CaF<sub>5</sub>Hg in C2/c, monoclinic
functional: DFT (r2SCAN)
total magnetic moment per atom: 0.00 μB/atom

CrInMgS<sub>4</sub> in Imma, orthorhombic
functional: DFT (r2SCAN)
S 3p-band center vs. VBM (occupied states): -2.33 eV

CrCs<sub>2</sub>I<sub>6</sub>Sr in C2/m, monoclinic
functional: r2SCAN+U+rVV10
total magnetic moment per atom: 0.40 μB/atom

film of Cs(110) on BaPd(010)
functional: r2SCAN+rVV10
work of separation W<sub>sep</sub>: 0.234 J m⁻²
shortest nearest-neighbour distance across the interface: 4.44 angstrom
V<sub>CPD</sub>: 0.00483 eV